- CuNiCoO4 (Imma): r2SCAN+U calculated VBM-to-CBM gap of the insulating spin channel 2.50 eV
- Eu3Al2P4 (C2/c): r²SCAN calculated VBM-to-CBM gap of the insulating spin channel 1.67 eV
- PaU4O10 (I4/m): r2SCAN+U calculated VBM-to-CBM gap of the insulating spin channel 4.16 eV
- K3Cr2Cl7 (I4/mmm): r2SCAN+U+rVV10 calculated VBM-to-CBM gap of the insulating spin channel 5.39 eV
- Ca2MnAlO6 (P21/c): r2SCAN+U calculated VBM-to-CBM gap of the insulating spin channel 2.68 eV
- Na2UTe3 (C2/m): r2SCAN+rVV10 calculated VBM-to-CBM gap of the insulating spin channel 2.25 eV
- Ba2IrO6 (P63mc): r²SCAN calculated VBM-to-CBM gap of the insulating spin channel 0.83 eV